Calculated properties

Q: What does DFT-r2SCAN give for tetragonal gadolinium molybdate?
A: The O 2p orbital occupancy per atom is 4.7 and the DOS-weighted average of E − E_VBM over occupied O 2p states is -1.80 eV.

Q: What does DFT-r2SCAN give for AgCrTiS4 (space group P1)?
A: The Ag 4d orbital occupancy per atom is 9.8, the DOS-weighted average of E − E_VBM over occupied Ag 4d states is -3.29 eV, the Cr 3d orbital occupancy per atom is 4.7, the DOS-weighted average of E − E_VBM over occupied Cr 3d states is -2.22 eV, the Ti 3d orbital occupancy per atom is 2.6 and the DOS-weighted average of E − E_VBM over occupied Ti 3d states is -3.09 eV.

Q: What does DFT-r2SCAN give for Nb5Rh4Pd (space group P4/mmm)?
A: The Nb 4d orbital occupancy per atom is 4.1, the band center ε_4d − EF of occupied Nb states is -2.41 eV, the Rh 4d orbital occupancy per atom is 8.2, the band center ε_4d − EF of occupied Rh states is -3.00 eV, the Pd 4d orbital occupancy per atom is 9.2 and the band center ε_4d − EF of occupied Pd states is -3.71 eV.

Task: estimate the DFT-r2SCAN result for Sc6AgIn3 (space group P21/m).
Answer: In 5p orbital occupancy per atom 2.7 and band center ε_5p − EF of occupied In states -2.24 eV

Q: What does r2SCAN+rVV10 give for Ba2BiFeSe5 (space group Pnma)?
A: The Ba 5p orbital occupancy per atom is 6.0, the DOS-weighted average of E − E_VBM over occupied Ba 5p states is -12.46 eV, the Bi 6s orbital occupancy per atom is 1.9, the DOS-weighted average of E − E_VBM over occupied Bi 6s states is -10.30 eV, the Bi 6p orbital occupancy per atom is 2.3 and the Fe 3d orbital occupancy per atom is 6.3.

Q: What does DFT-r2SCAN give for ZrCu7Al5 (space group Imm2)?
A: The Zr 4d orbital occupancy per atom is 3.3, the band center ε_4d − EF of occupied Zr states is -2.12 eV, the Cu 3d orbital occupancy per atom is 9.7, the band center ε_3d − EF of occupied Cu states is -3.57 eV, the Al 3p orbital occupancy per atom is 2.5 and the band center ε_3p − EF of occupied Al states is -3.88 eV.

Q: What does r2SCAN+U give for Eu3MnO6 (space group R-3)?
A: The O 2p orbital occupancy per atom is 4.9 and the band center ε_2p − EF of occupied O states is -3.61 eV.

Task: estimate the r2SCAN+rVV10 result for Ba2PtAs3 (space group Fmmm).
Answer: As 4p orbital occupancy per atom 4.0 and band center ε_4p − EF of occupied As states -2.95 eV

Q: What does r2SCAN+U give for CeMoBO6 (space group P21/c)?
A: The B 2p orbital occupancy per atom is 1.1, the DOS-weighted average of E − E_VBM over occupied B 2p states is -7.64 eV, the O 2p orbital occupancy per atom is 4.8 and the DOS-weighted average of E − E_VBM over occupied O 2p states is -4.69 eV.

Q: What does DFT-r2SCAN give for Ca4Ni3Zn (space group Pmm2)?
A: The Ni 3d orbital occupancy per atom is 9.1, the band center ε_3d − EF of occupied Ni states is -1.56 eV, the Zn 3d orbital occupancy per atom is 10 and the band center ε_3d − EF of occupied Zn states is -7.37 eV.

Q: What does r2SCAN+rVV10 give for InICl2 (space group P-1)?
A: The In 5s orbital occupancy per atom is 0.9, the DOS-weighted average of E − E_VBM over occupied In 5s states is -5.82 eV, the In 5p orbital occupancy per atom is 1.5, the I 5p orbital occupancy per atom is 5.1, the DOS-weighted average of E − E_VBM over occupied I 5p states is -0.95 eV and the Cl 3p orbital occupancy per atom is 5.4.

Q: What does r2SCAN+U+rVV10 give for Mg3CoCl8 (space group R-3m)?
A: The Co 3d orbital occupancy per atom is 7.2, the DOS-weighted average of E − E_VBM over occupied Co 3d states is -2.82 eV, the Cl 3p orbital occupancy per atom is 5.7 and the DOS-weighted average of E − E_VBM over occupied Cl 3p states is -1.94 eV.

Task: estimate the r2SCAN+rVV10 result for Rb2SiS4 (space group C2/m).
Answer: Rb 4p orbital occupancy per atom 6.0, DOS-weighted average of E − E_VBM over occupied Rb 4p states -9.97 eV, Si 3p orbital occupancy per atom 2.2, S 3p orbital occupancy per atom 4.7 and DOS-weighted average of E − E_VBM over occupied S 3p states -2.09 eV

Task: estimate the r2SCAN+rVV10 result for TlMg2In2Cl7 (space group C2/m).
Answer: Tl 6s orbital occupancy per atom 2.0, DOS-weighted average of E − E_VBM over occupied Tl 6s states -3.57 eV, Tl 6p orbital occupancy per atom 0.7, In 5s orbital occupancy per atom 1.9, DOS-weighted average of E − E_VBM over occupied In 5s states -1.81 eV and In 5p orbital occupancy per atom 0.7

Q: What does r2SCAN+rVV10 give for (Br3)(AsF6) (space group P-1)?
A: The F 2p orbital occupancy per atom is 5.5 and the DOS-weighted average of E − E_VBM over occupied F 2p states is -3.75 eV.

Q: What does r2SCAN+rVV10 give for BaLaCuSe2S (space group Cmcm)?
A: The Ba 5p orbital occupancy per atom is 6.0, the DOS-weighted average of E − E_VBM over occupied Ba 5p states is -12.75 eV, the La 5d orbital occupancy per atom is 1.9, the La 4f orbital occupancy per atom is 0.2, the DOS-weighted average of E − E_VBM over occupied La 4f states is -1.40 eV and the Cu 3d orbital occupancy per atom is 9.8.